{"compound": "CaLa2Au3Sn3", "space_group": "No. 160", "method": "r²SCAN", "total spin moment per formula unit [μB]": 0.00}
{"compound": "TiRu2Al2", "space_group": "No. 139", "method": "r²SCAN", "total spin moment per formula unit [μB]": 0.00}
{"compound": "MgCdZnAs2", "space_group": "No. 11", "method": "r²SCAN", "total spin moment per formula unit [μB]": 0.00}
{"compound": "CoNi3Pt4", "space_group": "No. 139", "method": "GGA-PBEsol", "total spin moment per formula unit [μB]": 5.54}
{"compound": "CdCoO3", "space_group": "No. 123", "method": "PBE+U", "remark": "another spin order may be lower", "total spin moment per formula unit [μB]": 2.39}
{"compound": "Ruddlesden-Popper SrLa2Al2O7", "space_group": "I4/mmm", "method": "r²SCAN", "total spin moment per formula unit [μB]": 0.00}
{"compound": "K2CuP4O12", "space_group": "Cc", "method": "r²SCAN", "remark": "the magnetic order is undecided", "total spin moment per formula unit [μB]": 1.00}
{"compound": "NaMoSi2O6", "space_group": "No. 15", "method": "r²SCAN", "total spin moment per formula unit [μB]": 3.0}